According to MS2, LiZrIrSi [F4̄3m] has a conventional cell volume (Z = 4) of 233.7 Å³. According to DFT-PBE, BiTaO₄ [Cmmm] has a unit cell volume (Z = 2) of 174.3 Å³ and a volume per atom of 14.52 Å³. According to DFT-HSE06, EuMn2P2 [P-3m1] (remark: doubtful) has a cell volume (Z = 1) of 110.9 Å³. According to rev-vdW-DF2, CaLi₂S₂ [P3̄m1] has a unit-cell volume of 91.62 Å³, a number of formula units Z of 1 and a volume per atom of 18.32 Å³. At the DFT-r2SCAN level, GeSiH₂ [P2₁3] shows a unit cell volume of 253.0 Å³ and a number of formula units Z of 4. At the SevenNet-0 (machine-learned potential) level, Tl6Cd2BiSb [Pm] (remark: doubtful: it relaxed to a cell whose proportions differ from the given one's by over 8%) shows a unit-cell volume (Z = 1) of 304.1 Å³. According to PET-OMat-S (machine-learned potential), FeTlAl [I4mm] has a cell volume V of 101.9 Å³ and a number of atoms in the cell of 6. At the MACE-MPA-0 (machine-learned potential) level, ZrWMoN₂ [Cc] shows a unit cell volume of 245.3 Å³ and a number of atoms in the cell of 20. At the DFT-PBEsol level, PdZrP2 [P4/nmm] shows a cell volume V of 124.3 Å³ and a number of formula units Z of 2. According to DFT-PBE, LaTiY₂O₆ [P3m1] has a volume of the conventional unit cell of 135.0 Å³ and a number of atoms in the cell of 10. According to r²SCAN-L, MgLaAgSn₂ [I4̄m2] has a volume of the unit cell (10 atoms) of 255.5 Å³ and a volume per atom of 25.55 Å³. According to MACE-MPA-0 (machine-learned potential), HgZn₂O₃ [C2] has a unit cell volume of 341.0 Å³ and a number of atoms in the cell of 24. According to DFT-PBEsol, BaGaSnH [P3m1] has a unit cell volume of 93.01 Å³, a number of formula units Z of 1 and a volume per atom of 23.25 Å³. According to DFT-r2SCAN, Li4Si2H [Cmmm] has a unit cell volume of 181.6 Å³, a number of atoms in the cell of 14 and a volume per atom of 12.97 Å³. According to DFT-r2SCAN, MgCoGa [Pnma] has a volume of the unit cell of 184.2 Å³, a number of formula units Z of 4 and a volume per atom of 15.35 Å³. At the r²SCAN+rVV10 level, C2H14B2N2 [P21/c] shows a unit-cell volume (Z = 4) of 630.4 Å³.